DFT results

We ran r2SCAN+rVV10 on C18H46Cl2N2O2Si2 [No. 2] and found that its calculated energy band gap is 5.64 eV.